Compound; Space group; Method; Colour CIELAB (L*); Colour CIELAB (a*); Colour CIELAB (b*); Colour CIELAB (C*)
Zr3Cu4Sn4; I-42m; r²SCAN; 74; 3; 2; 4